DFT results

We ran r2SCAN on tetragonal NaCu₂SiO₄ (space group I-42m) and found that its elastic shear modulus is 48 GPa and its E-modulus is 125 GPa.
When tetragonal BaIr₂Zn₂B (space group P4/mmm) is calculated with r2SCAN, the elastic shear modulus is 76 GPa and the E-modulus is 184 GPa.